1. Cs2RhU3O12 in No. 166: r2SCAN mean atoms-in-molecules (AIM) charge on Cs 0.92 e, mean atoms-in-molecules (AIM) charge on Rh 1.78 e, mean atoms-in-molecules (AIM) charge on U 3.02 e, mean atoms-in-molecules (AIM) charge on O -1.06 e
2. NbAuGaAl in #47: r2SCAN V/N 16.1 Å3/atom
3. PbTi$_{2}$O$_{6}$ in #12, terbium-for-lead substitution, chemical potential limit: equilibrium with host decomposition phases: r2SCAN with HSE06 band edges midgap formation energy 0.59 eV
4. CsNbSBr4 in C2: r2SCAN+rVV10 computed minimum vertical gap between the valence and conduction bands 2.04 eV
5. Ag$_{5}$CuF$_{8}$ in #82: r2SCAN+U average Bader volume of Ag 16.3 Å^3, average Bader volume of Cu 9.6 Å^3, average Bader volume of F 11.5 Å^3
6. orthorhombic TiGe$_{2}$(111)/orthorhombic CaH$_{2}$(011): r2SCAN+rVV10 minimum distance across the interface d$_{min}$ 1.67 Å, interfacial dipole shift 1.80 eV
7. cubic Ar(111)/InSe(0001) [P6$_{3}$/mmc]: r2SCAN+rVV10 W$_{sep}$ 0.12 J/m2, minimum distance across the interface d$_{min}$ 3.78 Å, interfacial dipole shift -0.08 eV
8. BaAg$_{2}$SiSe$_{4}$ in #121: r2SCAN r2SCAN band gap without spin-orbit coupling 0.71 eV; vs experiment: band gap = 1.83 eV (tetragonal)
9. AgGaAl$_{5}$ in #123: r2SCAN position of the reflectivity dip 720 nm, R$_{min}$ at the reflectivity dip 78 %
10. LaNiBi in F-43m, (110) surface, 7.0 Å film: r2SCAN surface energy 0.97 J/m2
11. C$_{24}$H$_{22}$N$_{4}$O$_{8}$S$_{2}$ in #2: r2SCAN+rVV10 occupation n_2p per N atom 3.7, centre of gravity of the occupied N 2p states with respect to the top of the valence band -4.66 eV, occupation n_3p per S atom 1.7, centre of gravity of the occupied S 3p states with respect to the top of the valence band -6.88 eV
12. Pu$_{3}$Pb in #221: r2SCAN Pu-6d N(E$_{F}$) per eV per Pu atom 0.27, Pu-5f N(E$_{F}$) per eV per Pu atom 2.73, Pb-6s N(E$_{F}$) per eV per Pb atom 0.007, Pb-6p N(E$_{F}$) per eV per Pb atom 0.11